Computed values

In₂AlAs₃ (P6₃mc), Sn_In (site 1 of 2), 1 in 16 | vdW-DF3-opt2 (remark: doubtful: it includes the strain energy of another functional's geometry) | substitutional energy 0.6 eV
CoCuF₆ (R3̄), Rh_Co, 1 in 4 | DFT-r2SCAN (remark: doubtful: the reference from which the result counts may be unsound) | substitutional energy 1.1 eV
Sc₂In₃GaN₆ (P3m1), Hg_In (site 1 of 3), 1 in 9 | MACE-MPA-0 (machine-learned potential) | substitutional energy 1.7 eV
CaAl₂Se₄ (Cccm), Zn_Al, 1 in 12 | SevenNet-0 (machine-learned potential) | substitutional energy 1.3 eV